With r2SCAN+rVV10, we obtain for SrNbO3(010) [Pnma] on a SrZrO3(010) [Pnma] substrate (remark: this method failed a lab check: work of separation) an interface separation energy of 2.88 J m⁻².
With DFT (r2SCAN), we obtain for GeMgNa2O4 (Pc) a shear modulus of 32.8 GPa, a Young modulus of 85.8 GPa, a lateral contraction ratio ν of 0.31, a ρ_calc of 3.22 g/cc, an inverse volume compressibility of 73.2 GPa and a universal elastic anisotropy index of 0.60.
Calculations on CaMg5P4 (P-3m1) with DFT (r2SCAN) yield a square root of the c-axis mean-square displacement (MSD) of Ca at 298 K of 0.091 Å, a root-mean-square displacement of calcium perpendicular to the c axis at 298 K of 0.094 Å, a square root of the c-axis mean-square displacement (MSD) of Mg at 298 K of 0.103 Å, a root-mean-square displacement of magnesium perpendicular to the c axis at 298 K of 0.104 Å, a square root of the c-axis mean-square displacement (MSD) of P at 298 K of 0.087 Å and a root-mean-square displacement of phosphorus perpendicular to the c axis at 298 K of 0.087 Å.
Calculations on a P-for-O substitution in tetragonal zircon BiO4V (I41/amd) (1 in 24) with hybrid DFT (HSE06) yield a substitution energy of 5.47 eV.